DFT results

| Formula | Symmetry | Case | expt. | Functional | Remark | Result |
|---|---|---|---|---|---|---|
| MgZn2Se3 | Cc, no. 9 | Fe substituting for Mg | - | HSE06 hybrid DFT | - | E(0/+1) - E_VBM 0.44 eV; donor ionization energy (0/+1) 2.34 eV |
| AgVO3·H2O | Pnma, no. 62 | H vacancy | - | HSE06 hybrid DFT | further charges may be stable | acceptor ionization energy (-1/0) 1.18 eV; E_CBM - E(-1/0) 2.15 eV |
| Sr5Ga6O14 | P21/c, no. 14 | Co substituting for Ga, site 4e at 0.1 0.73 0.74 | - | r2SCAN with HSE06 band edges | - | E(0/+1) - E_VBM 1.67 eV; donor ionization energy (0/+1) 3.10 eV; acceptor ionization energy (-1/0) 3.25 eV; E_CBM - E(-1/0) 1.51 eV |
| Al4SiO8 | C2/m | Al vacancy, site 4i at 0.46 0 0.28 | - | r2SCAN with HSE06 band edges | - | E(-3/-2) - E_VBM 3.55 eV; E_CBM - E(-3/-2) 3.08 eV |
| Ca2GeSiN4 | I-4, no. 82 | H interstitial | - | r2SCAN with HSE06 band edges | - | E(-1/+1) - E_VBM 3.02 eV; E_CBM - E(-1/+1) 1.99 eV |
| 4H-carborundum | - | B substituting for C, site 2a at 0 0 0.19 | SiC (4H, P63mc): defect level above the valence band 647 meV (for B, acceptor, cubic site, photoluminescence), defect level above the valence band 0.29 eV (for B, acceptor) | HSE06 hybrid DFT | further charges may be stable | acceptor ionization energy (-1/0) 0.63 eV; E_CBM - E(-1/0) 2.51 eV |
| Y2Mo4O15 | P21/c, no. 14 | N substituting for O, site 4e at 0.26 0.64 0.38 | - | HSE06 hybrid DFT | further charges may be stable | acceptor ionization energy (-1/0) 2.48 eV; E_CBM - E(-1/0) 2.31 eV |
| Ba3CaSi2 | Ibam, no. 72 | Si vacancy | - | r2SCAN with HSE06 band edges | further charges may be stable | E(+1/+2) - E_VBM 0.14 eV; E_CBM - E(+1/+2) 0.20 eV |
| Ba3Y2O6 | I4/mmm, no. 139 | H interstitial | - | DD-RSH-CAM | - | E(-1/+1) - E_VBM 3.48 eV; E_CBM - E(-1/+1) 1.85 eV |
| MgZn3O4 | Cm | Tm on Zn's site, site 2a at 0.25 0 0.91 | - | r2SCAN with HSE06 band edges | 4f levels left out | E(0/+1) - E_VBM 3.02 eV; donor ionization energy (0/+1) 0.05 eV |
| MgAl2O4 | Cmcm | Li on Mg's site | - | r2SCAN with HSE06 band edges | further charges may be stable | acceptor ionization energy (-1/0) 1.62 eV; E_CBM - E(-1/0) 5.50 eV |
| Hf2ON2 | P1 | C on N's site, site 1a at 0.5 0.26 0.03 | - | r2SCAN with HSE06 band edges | further charges may be stable | E(-1/+3) - E_VBM 1.09 eV; E_CBM - E(-1/+3) 2.07 eV |
| amorphous Si2N2O | - | Pt substituting for Si, mean over sites | - | HSE06 hybrid DFT | this method failed its lab check in oxides; a learned potential made the glass; the carrier often lies away from the defect | E(0/+1) - E_VBM 0.59 eV; donor ionization energy (0/+1) 4.09 eV |
| SrLaInO4 | Pca21, no. 29 | N substituting for O, site 4a at 0.03 0.95 0.69 | - | DD-RSH-CAM | further charges may be stable | E(0/+3) - E_VBM 1.96 eV; E_CBM - E(0/+3) 3.55 eV; acceptor ionization energy (-1/0) 2.83 eV; E_CBM - E(-1/0) 2.68 eV |
| Zn2AlO2N | Cmc21 | C on O's site | - | r2SCAN with HSE06 band edges | further charges may be stable | E(-2/-1) - E_VBM 3.20 eV |
| Mo2O4(P2O7) | Pnma, no. 62 | Sb substituting for Mo, site 4c at -0.0 0.25 0.22 | - | HSE06 hybrid DFT | - | acceptor ionization energy (-1/0) 2.89 eV; E_CBM - E(-1/0) 1.33 eV |